## tetragonal ordered CdSe$_{0.2}$Te$_{0.8}$ [I$\bar{4}$]
PET-OMat-S+D3(BJ) (machine-learned potential) results
volume of the unit cell: 668.3 Å³
number of atoms in the cell: 20
volume per atom: 33.42 Å³

## GeTe3 [P4/mmm]
DFT-PBEsol results
volume of the unit cell: 115.8 Å³
number of atoms in the cell: 4
volume per atom: 28.94 Å³

## KCoP3O9 [P-6c2]
r2SCAN+U results
volume of the unit cell: 375.2 Å³
number of formula units Z: 2

## Ti2Ni2Sn [P4/mbm]
DFT-r2SCAN results
volume of the unit cell: 147.3 Å³
number of atoms in the cell: 10
volume per atom: 14.73 Å³

## TaTiGe [Fmmm]
PET-MAD-S 1.6 (machine-learned potential) results
volume of the unit cell: 393.8 Å³
number of formula units Z: 8
volume per atom: 16.41 Å³

## tetragonal AlCo$_2$Ni [P4/mmm]
MACE-MPA-0 (machine-learned potential) results
volume of the unit cell: 45.35 Å³
number of formula units Z: 1

## monoclinic HfNb$_2$O$_7$ [C2/c]
DFT-r2SCAN results
volume of the unit cell (40 atoms): 491.2 Å³

## cubic AuSnSb [P2$_1$3]
PET-OMat-S (machine-learned potential) results
volume of the unit cell: 308.3 Å³
number of formula units Z: 4